Computed values

formula; symmetry; case; method; remark; metastable transition level above valence band (-2/-3) [eV]; metastable transition level below conduction band (-2/-3) [eV]
alpha-Al2O3; R-3c; La on Al's site next to a vacancy of Al; HSE06 hybrid DFT; "La_Al–v_Al(-3) may not be converged; La_Al–v_Al can rearrange into a lower defect"; 2.33; 5.77